First-principles data

Q: What does r²SCAN give for Na₂PtRh₂Se₆ in No. 12?
A: The principal component of the electric field gradient at the sodium site is -0.23 ×10²¹ V/m², the η of the EFG at Na is 0.26, the Na quadrupolar coupling constant C_Q (absolute value) is 0.583 MHz, the position of the highest-frequency peak in the sodium NQR spectrum is 0.295 MHz, the principal component of the electric field gradient at the rhodium site is 3.27 ×10²¹ V/m² and the η of the EFG at Rh is 0.32.

Q: What does RPA@r2SCAN give for ScTiN in No. 187?
A: The E_f is -1.2 eV per atom.

Q: What does r²SCAN give for HfCd₂In in No. 123?
A: The 400–700 nm absorption cross section per volume of a sphere in water in the small-particle limit is 13 μm²/μm³ and the 700–1350 nm absorption cross section per volume of a sphere in water in the small-particle limit is 5.3 μm²/μm³.

Task: estimate the r²SCAN result for Mo4GaAlC2 in P-6m2.
Answer: shear modulus of elasticity 114 GPa, Young's modulus 289 GPa, transverse contraction ratio 0.26, D_calc 7.92 g/cm3, incompressibility K 201 GPa and universal elastic anisotropy (A_U) 0.34

Task: estimate the MACE-MPA-0 (machine-learned potential) result for MnFe₈Pd₂Ni in No. 25 (uniaxial strain ∥ [001]: +2.4%).
Answer: volume per atom 12 Å3/atom

Task: estimate the r2SCAN+rVV10 result for InGeAsS in No. 156.
Answer: B_0 32 GPa

Task: estimate the MACE-MPA-0+D3(BJ) (machine-learned potential) result for Zr3SeS2H3Cl3 in Cm.
Answer: E_f -1.4 eV per atom

Task: estimate the HSE result for Ag₂MgHgF₆ in No. 148 (remark: doubtful).
Answer: reciprocal of the direction-averaged inverse hole effective mass 8.493 m_e

Task: estimate the r²SCAN result for a-Sr₀.₆Hf₀.₄O₁.₄/GaN (remark: a learned potential made the glass).
Answer: density of the dielectric 6.041 g/cm3 and high-frequency dielectric constant of the insulator 3.359

Task: estimate the HSE result for MgZr(BO₃)₂ in No. 148.
Answer: calculated minimum direct band gap 6.17 eV

Task: estimate the r²SCAN result for BaY2PtO5 in P4/mbm.
Answer: 298 K rms displacement ⟨u_c²⟩^(1/2) of oxygen atoms 0.086 angstrom and root-mean-square displacement of oxygen perpendicular to the c axis at 298 K 0.094 angstrom

Q: What does r2SCAN+rVV10 give for AgInSe₂ in No. 160?
A: The E_f is -0.4 eV per atom.
Experiment gives AgInSe2 (I-42d) a formation enthalpy of -241.8 kJ/mol.

Q: What does GGA-PBEsol give for Rh₄NiCu₅ in No. 156 (-1% (0001) biaxial strain)?
A: The volume per atom is 12 Å3/atom.

Q: What does r2SCAN + SOC give for Cu₂ZrTe₂Se in No. 12 (remark: The undoped crystal's own electrons and holes change the coefficient by 10 μV/K or more up to 10¹⁸ per cm³ at 300 K, up to 10¹⁹ at 600 K and up to 10²⁰ at 900 K, and the second set's often at heavier doping and lower temperature too. Those values hang on the gap, and on giving electrons and holes the same relaxation time. r2SCAN usually makes a gap too narrow. HSE06 gives these bands a gap of 0.60 eV)?
A: The 300 K undoped thermopower along the axis of third-highest σ is -82 μV/K, the 600 K undoped thermopower along the axis of third-highest σ is -89 μV/K and the 900 K undoped thermopower along the axis of third-highest σ is -57 μV/K.

Task: estimate the r²SCAN result for Zr4Rh3Cu in Pmmm.
Answer: plasma frequency 5.19 eV, Fermi-surface rms average of v_F 4.93 ×10⁵ m/s, product of electrical resistivity ρ and carrier mean free path λ 9.35 ×10⁻¹⁶ Ω m², minimum plasma frequency 4.21 eV, largest principal plasma frequency 6.13 eV and ρλ product along the best axis 6.62 ×10⁻¹⁶ Ω m²

Q: What does r²SCAN give for Be₂AuAlO₄ in No. 164?
A: The E_f is -2.5 eV per atom.

Task: estimate the r2SCAN with HSE06 band edges result for the CrB₂/c-BN(001) contact (remark: this method failed its lab check).
Answer: n-type barrier height 2.78 eV and p-type barrier height 3.00 eV

Q: What does r2SCAN+rVV10 and r2SCAN give for Al₂Se₃ in No. 9 (remark: signs depend on the cell's orientation)?
A: The piezoelectric strain tensor component d31 is -0.3 pC/N, the piezoelectric strain tensor component d32 is 0.4 pC/N, the piezoelectric strain tensor component d33 is 0.0 pC/N and the piezoelectric strain tensor component d35 is 0.7 pC/N.

Q: What does r²SCAN give for Cd₂Ge₂AsP₃ in No. 7?
A: The D_calc is 4.83 g/cm3, the ΔE vs. competing phases is 7 meV atom⁻¹ and the cohesive energy of the solid is 3.02 eV per atom.

Q: What does r²SCAN give for Na3Np2PuS6 in C2/m?
A: The volume per atom is 24 Å3/atom.

Q: What does r²SCAN give for YPd₅Sn₂ in No. 71 (remark: metallic, and in good metals electrons carry most of the heat)?
A: The ratio of bulk modulus to shear modulus is 3.75, the longitudinal speed of sound is 4.26 km/s, the v_t is 1.89 km/s, the mean sound speed is 2.13 km/s, the θ_D is 238 K and the minimum lattice thermal conductivity is 0.63 W/mK.

Q: What does HSE give for the (102) surface plane of LaAsTe in No. 62 (top layer half a plane of As, then Te, from the bulk band edges)?
A: The surface electron affinity (EA) is 4.3 eV.

Task: estimate the r²SCAN result for Ba₂Cu₅F₁₄ in No. 15.
Answer: B_0 62 GPa

Q: What does r²SCAN give for La2Pd3GaAl4 in P-4m2?
A: The plasma frequency is 3.97 eV, the Fermi-surface rms average of v_F is 4.39 ×10⁵ m/s, the product of electrical resistivity ρ and carrier mean free path λ is 15.1 ×10⁻¹⁶ Ω m², the minimum plasma frequency is 2.24 eV, the largest principal plasma frequency is 4.59 eV and the ρλ product along the best axis is 11.6 ×10⁻¹⁶ Ω m².